Mg4Hg2Te3S3 in P1; HSE06; cell volume: 343.3 Å³; number of formula units Z: 1; volume per atom: 28.61 Å³
CuAl2-type Zr2Rh; r2SCAN+rVV10; unit cell volume: 235.9 Å³; number of atoms in the cell: 12
WP2 in C2/m, #12; BEEF-vdW; unit cell volume (12 atoms): 178.0 Å³
Sr2GeSi7O18 in P1, #1; r2SCAN; conventional cell volume: 388.1 Å³; number of formula units Z: 1; volume per atom: 13.86 Å³
Pt6NiPdSi8 in Cm, #8; PET-OMat-S (machine-learned potential); cell volume V: 477.2 Å³; number of atoms in the cell: 32
Sc3Ni5B2 in P4/mbm, #127; PBE; cell volume V: 249.0 Å³; number of atoms in the cell: 20
Fe4Pt9Au3 in P4/mmm, #123; r2SCAN; conventional cell volume (32 atoms): 482.2 Å³
Ga4Si in P2/c, #13; r2SCAN; unit cell volume: 783.6 Å³; number of formula units Z: 8
Rh5Cd in P4/mmm, #123; r2SCAN; unit-cell volume: 87.26 Å³; number of formula units Z: 1
W5MoN6 in P-6m2, #187; HSE06; volume of the unit cell: 120.2 Å³; number of formula units Z: 1
CaPbCdO2Br2 in Cm; PBEsol; unit-cell volume: 300.5 Å³; number of formula units Z: 2; volume per atom: 21.46 Å³
EuBr2 in Fm-3m; r2SCAN; cell volume (12 atoms): 397.0 Å³
MgZnO2 in P4/mmm; PBEsol; volume of the conventional unit cell (4 atoms): 38.21 Å³
SrMg2O3 in Cmc2_1, #36; r2SCAN0; volume of the conventional unit cell: 337.2 Å³; number of atoms in the cell: 24; volume per atom: 14.05 Å³
NaV2O4 in C2/m, #12; r2SCAN; volume of the conventional unit cell (14 atoms): 162.8 Å³
MgGa2Se4 in P-42m, #111; PBEsol; unit cell volume (7 atoms): 173.9 Å³; volume per atom: 24.85 Å³
Ga4AlAsP4 in Imm2; r2SCAN; conventional cell volume: 415.2 Å³; number of formula units Z: 2
Sr2HfRuO6 in P4/mmm, #123; SevenNet-0 (machine-learned potential); conventional cell volume (Z = 1): 134.3 Å³; volume per atom: 13.43 Å³
CdSnO3 in R32, #155; SevenNet-l3i5 (machine-learned potential); cell volume V (hexagonal axes): 405.9 Å³; number of formula units Z: 6; volume per atom: 13.53 Å³
ZrFeNi3Pd in R3m, #160; PET-OMat-S (machine-learned potential); volume of the conventional unit cell (hexagonal axes): 247.3 Å³; number of atoms in the cell: 18; volume per atom: 13.74 Å³
Cd2NF in P-3m1, #164; r2SCAN; unit cell volume: 58.93 Å³; number of formula units Z: 1
Ni2Ir2GeSi in P4/mmm, #123; MACE-MPA-0 (machine-learned potential); unit-cell volume (12 atoms): 174.2 Å³
RbNa2Bi in Fm-3m, #225; PET-MAD-S 1.6 (machine-learned potential); unit cell volume: 513.2 Å³; number of formula units Z: 4
CeBr2 in P63/mmc; r2SCAN+rVV10; cell volume V (6 atoms): 197.4 Å³
Ga7AlP8 in P-4m2, #115; MACE-MPA-0 (machine-learned potential); unit cell volume: 333.9 Å³; number of formula units Z: 1
SiGeO2S2 in Cmmm, #65; PBE; unit cell volume (12 atoms): 162.2 Å³
SbTeO in I4/mmm, #139; mBEEF; unit cell volume: 262.9 Å³; number of atoms in the cell: 12; volume per atom: 21.91 Å³
LiPdGa2 in Pm-3m, #221; SevenNet-l3i5 (machine-learned potential); unit cell volume (16 atoms): 246.9 Å³
C10H10Cl2N2O4 in P2_1/c, #14; r2SCAN+rVV10; unit cell volume (56 atoms): 520.8 Å³
YAH (YAlO3); LAK; volume of the unit cell: 119.8 Å³; number of formula units Z: 2
Hf2Ru5N7 in C2/m, #12; rev-vdW-DF2; unit cell volume: 287.5 Å³; number of atoms in the cell: 28
Mg3Zn2O5 in I4/mmm, #139; PBE; unit-cell volume: 198.7 Å³; number of formula units Z: 2